| Compound | Space group | Theory | Result |
|---|---|---|---|
| NH4BPO4F | P213 | DFT-r2SCAN | electron density of states mass 0.57 m_e; effective density of conduction states at 300 K 1.1e+19 per cm³; distance to the next conduction band 2.10 eV; hole mass 24 m_e; hole density of states mass 29 m_e; effective density of valence states at 300 K 3.8e+21 per cm³ |
| Rb2GeCl5F | I4mm | r2SCAN+rVV10 | electron density of states mass 0.57 m_e; effective density of conduction states at 300 K 1.1e+19 per cm³; distance to the next conduction band 3.52 eV; hole mass 1.7 m_e; hole density of states mass 3.3 m_e; effective density of valence states at 300 K 1.5e+20 per cm³ |
| aragonite-type AmBO3 | - | DFT-r2SCAN | electron density of states mass 15 m_e; effective density of conduction states at 300 K 1.5e+21 per cm³; distance to the next conduction band of its spin 0.00 eV; hole density of states mass 40 m_e; effective density of valence states at 300 K 6.4e+21 per cm³; distance to the next valence band of its spin 0.00 eV |
| Ra2H2Po | I4/mmm | r2SCAN+rVV10 | electron density of states mass 0.43 m_e; effective density of conduction states at 300 K 7.1e+18 per cm³; distance to the next conduction band 1.49 eV; hole mass 1.4 m_e; hole density of states mass 11 m_e; effective density of valence states at 300 K 9.1e+20 per cm³ |
| C11H10N2O4 | P-1 | r2SCAN+rVV10 | electron density of states mass 5.0 m_e; effective density of conduction states at 300 K 2.8e+20 per cm³; distance to the next conduction band 0.01 eV; hole mass 6.2 m_e; hole density of states mass 5.1 m_e; effective density of valence states at 300 K 2.9e+20 per cm³ |
| BaRuSbO6 | P312 | DFT-r2SCAN | electron density of states mass 3.6 m_e; effective density of conduction states at 300 K 1.7e+20 per cm³; distance to the next conduction band of its spin 0.39 eV; hole mass 9.2 m_e; hole density of states mass 7.3 m_e; effective density of valence states at 300 K 5e+20 per cm³ |
| KCdCoCl5 | C2/c | r2SCAN+U+rVV10 | electron density of states mass 5.4 m_e; effective density of conduction states at 300 K 3.1e+20 per cm³; distance to the next conduction band of its spin 0.00 eV; hole mass 4.1 m_e; hole density of states mass 3.7 m_e; effective density of valence states at 300 K 1.8e+20 per cm³ |
| SrMgSbI | R-3m | r2SCAN+rVV10 | electron density of states mass 1.3 m_e; effective density of conduction states at 300 K 3.7e+19 per cm³; distance to the next conduction band 0.42 eV; hole mass 1.0 m_e; hole density of states mass 2.2 m_e; effective density of valence states at 300 K 8.4e+19 per cm³ |
| C6H8Cl2N4S2 | P21/c | r2SCAN+rVV10 | electron density of states mass 12 m_e; effective density of conduction states at 300 K 1e+21 per cm³; distance to the next conduction band 0.00 eV; hole mass 1.7 m_e; hole density of states mass 1.7 m_e; effective density of valence states at 300 K 5.5e+19 per cm³ |
| C16H20Cl2N4O4 | C2 | r2SCAN+rVV10 | electron density of states mass 4.8 m_e; effective density of conduction states at 300 K 2.6e+20 per cm³; distance to the next conduction band 0.41 eV; hole mass 6.2 m_e; hole density of states mass 7.8 m_e; effective density of valence states at 300 K 5.4e+20 per cm³ |
| SbTeBr | P3m1 | r2SCAN+rVV10 | electron density of states mass 0.23 m_e; effective density of conduction states at 300 K 2.7e+18 per cm³; distance to the next conduction band 0.62 eV; hole mass 0.60 m_e; hole density of states mass 0.74 m_e; effective density of valence states at 300 K 1.6e+19 per cm³ |
| C2H8N8O6 | P-1 | r2SCAN+rVV10 | electron density of states mass 15 m_e; effective density of conduction states at 300 K 1.5e+21 per cm³; distance to the next conduction band 0.04 eV; hole mass 2.3 m_e; hole density of states mass 2.8 m_e; effective density of valence states at 300 K 1.2e+20 per cm³ |
| CuUBr6 | C2 | r2SCAN+rVV10 | electron density of states mass 5.4 m_e; effective density of conduction states at 300 K 3.2e+20 per cm³; distance to the next conduction band of its spin 0.00 eV; distance to the conduction bottom of the other spin 0.49 eV; hole mass 15 m_e; hole density of states mass 7.1 m_e |
| NaIn2TiBr6 | P-1 | r2SCAN+U+rVV10 | electron density of states mass 4.3 m_e; effective density of conduction states at 300 K 2.3e+20 per cm³; distance to the next conduction band of its spin 0.02 eV; hole mass 3.9 m_e; hole density of states mass 5.7 m_e; effective density of valence states at 300 K 3.4e+20 per cm³ |
| K2Ag2TiS4 | C222 | r2SCAN+rVV10 | electron density of states mass 0.95 m_e; effective density of conduction states at 300 K 2.3e+19 per cm³; distance to the next conduction band 0.37 eV; hole mass 0.83 m_e; hole density of states mass 2.3 m_e; effective density of valence states at 300 K 9e+19 per cm³ |
| EuCuSeF | P4/nmm | DFT-r2SCAN | electron density of states mass 0.17 m_e; effective density of conduction states at 300 K 1.7e+18 per cm³; distance to the next conduction band of its spin 0.54 eV; distance to the conduction bottom of the other spin 0.37 eV; hole density of states mass 44 m_e; effective density of valence states at 300 K 7.4e+21 per cm³ |
| Na2RuBr6 | P21/c | r2SCAN+rVV10 | electron density of states mass 13 m_e; effective density of conduction states at 300 K 1.1e+21 per cm³; distance to the next conduction band of its spin 0.00 eV; hole mass 7.2 m_e; hole density of states mass 7.2 m_e; effective density of valence states at 300 K 4.9e+20 per cm³ |
| CaZn2(OH)6·2H2O | P21/c | DFT-r2SCAN | electron density of states mass 0.47 m_e; effective density of conduction states at 300 K 8.2e+18 per cm³; distance to the next conduction band 1.45 eV; hole mass 5.3 m_e; hole density of states mass 5.1 m_e; effective density of valence states at 300 K 2.9e+20 per cm³ |
| CsAgMgTe2 | I-4m2 | r2SCAN+rVV10 | electron density of states mass 0.20 m_e; effective density of conduction states at 300 K 2.3e+18 per cm³; distance to the next conduction band 0.55 eV; hole mass 0.91 m_e; hole density of states mass 3.0 m_e; effective density of valence states at 300 K 1.3e+20 per cm³ |
| Rb3BaMg2F9 | P-3m1 | DFT-r2SCAN | electron density of states mass 0.60 m_e; effective density of conduction states at 300 K 1.2e+19 per cm³; distance to the next conduction band 1.26 eV; hole mass 13 m_e; hole density of states mass 19 m_e; effective density of valence states at 300 K 2.1e+21 per cm³ |
| CsRb2Br3 | Immm | r2SCAN+rVV10 | electron density of states mass 0.38 m_e; effective density of conduction states at 300 K 5.9e+18 per cm³; distance to the next conduction band 1.43 eV; hole mass 3.1 m_e; hole density of states mass 8.9 m_e; effective density of valence states at 300 K 6.7e+20 per cm³ |
| C3N3Cl3 | C2/c | r2SCAN+rVV10 | electron density of states mass 5.0 m_e; effective density of conduction states at 300 K 2.8e+20 per cm³; distance to the next conduction band 0.04 eV; hole mass 2.3 m_e; hole density of states mass 4.5 m_e; effective density of valence states at 300 K 2.4e+20 per cm³ |
| Cs2OsCl6 | Fm-3m | r2SCAN+rVV10 | electron density of states mass 8.5 m_e; effective density of conduction states at 300 K 6.2e+20 per cm³; distance to the next conduction band of its spin 0.00 eV; distance to the conduction bottom of the other spin 1.56 eV; hole mass 10 m_e; hole density of states mass 12 m_e |
| FeCrTeO6 | P42nm | r2SCAN+U | electron density of states mass 2.0 m_e; effective density of conduction states at 300 K 7.3e+19 per cm³; distance to the next conduction band of its spin 0.00 eV; distance to the conduction bottom of the other spin 0.83 eV; hole mass 4.7 m_e; hole density of states mass 3.3 m_e |